Simulation summary

* rhombohedral Cu<sub>3</sub>SF (R32): r2SCAN+rVV10 net magnetic moment μ 0.0 Bohr magnetons per atom
* trigonal Cs<sub>2</sub>PbMnBr<sub>6</sub> (P-3m1): HSE06 hybrid DFT net magnetic moment μ 0.5 Bohr magnetons per atom